compound & symmetry & method & minimum waveguide pitch (two guides, λ = 532 nm) [nm] \\
\hline
Sr$_5$W$_3$O$_{14}$ & Cc & MPB, on r2SCAN with the gap of HSE06 & 860 \\